Simulation summary

crystal; symmetry; method; result
RbNaZnS2; C2/c; HSEsol; cell volume V (20 atoms) 497.6 Å³
PbCu2O3; Cmmm; GGA-PBEsol; "volume of the unit cell (12 atoms) 161.9 Å³; volume per atom 13.49 Å³"
C2 N3 Ta5; R-3m, rhombohedral; GGA-PBE; volume of the conventional unit cell (hexagonal axes, Z = 3) 330.1 Å³
ordered CaZr0.5Ti0.5O3; I4/m, tetragonal; rigid-ion Morse (force field); "unit-cell volume 245.6 Å³; number of atoms in the cell 20; volume per atom 12.28 Å³"
Mo1 Nb1 Si6 V1; P2, monoclinic; PET-MAD-S 1.6 (machine-learned potential); "unit cell volume (9 atoms) 120.4 Å³; volume per atom 13.37 Å³"
Ir1 P1 Te1; Pca21, orthorhombic; HSE06+D3; "cell volume V 212.4 Å³; number of formula units Z 4"
Ge6 S2 Se1 Te3; C2/m, monoclinic; r2SCAN meta-GGA; volume of the unit cell (24 atoms) 562.8 Å³
Cu2HgSiSTe3; Cm; r2SCAN meta-GGA; "cell volume V 411.2 Å³; number of formula units Z 2"
O4 Ta1 Ti1; Cmmm, orthorhombic; GGA-PBE; "volume of the conventional unit cell 136.7 Å³; number of atoms in the cell 12; volume per atom 11.39 Å³"
Ge3 Rh4 Sn1; Pm, monoclinic; r2SCAN meta-GGA; "cell volume V 128.6 Å³; number of formula units Z 1; volume per atom 16.08 Å³"
Pd4CuZn3; I4/mmm; r2SCAN meta-GGA; "conventional cell volume (Z = 2) 219.2 Å³; volume per atom 13.70 Å³"
hexagonal diamond Si; P63/mmc; BLYP; cell volume (4 atoms) 86.68 Å³
Pd3Cu3Si2; Pmmm; GGA-PBEsol; "unit cell volume 102.2 Å³; number of formula units Z 1"
indium monotelluride; I4/mcm, tetragonal; PET-OMAD-S (machine-learned potential); "unit-cell volume 489.1 Å³; number of atoms in the cell 16"
Al1 Au5 Sn2; C2/m, monoclinic; r2SCAN meta-GGA; "unit cell volume 327.0 Å³; number of formula units Z 2"
γ-copper(I) iodide; F-43m, cubic; r2SCAN+rVV10; unit-cell volume (Z = 4) 213.8 Å³
silica; C2, monoclinic; GGA-PBEsol; cell volume (Z = 8) 412.4 Å³
zinc telluride; -; PET-MAD-S 1.6 (machine-learned potential); unit-cell volume (Z = 4) 228.1 Å³
lithium lutetium fluoride; I41/a, tetragonal; r2SCAN+rVV10; volume of the unit cell (24 atoms) 271.0 Å³
BeP2O6; C2/m; r2SCAN+rVV10; "cell volume 1103 Å³; number of formula units Z 8"
Ga2 Ru1; Fddd, orthorhombic; HSE06 hybrid DFT; unit-cell volume (Z = 8) 334.8 Å³
Bi1 Mg14 Zn1; Amm2, orthorhombic; r2SCAN meta-GGA; "conventional cell volume (Z = 2) 718.7 Å³; volume per atom 22.46 Å³"
ordered Ta0.5Nb2.5Mo2; P4/mmm, tetragonal; r2SCAN meta-GGA; "unit-cell volume 169.3 Å³; number of atoms in the cell 10"
IrIn2Sn; Cmcm; r2SCAN meta-GGA; "unit cell volume 338.7 Å³; number of formula units Z 4; volume per atom 21.17 Å³"